Calculated properties

Crystal	Theory	Mean linear thermal expansion coefficient at 300 K [10⁻⁶/K]	Mean Grüneisen parameter at 300 K	Heat capacity at constant pressure at 300 K [J/(mol K)]	Entropy at 298.15 K [J/(mol K)]
NaCl-type SnP	DFT (PBEsol)	14.87	1.966	49.06	70.88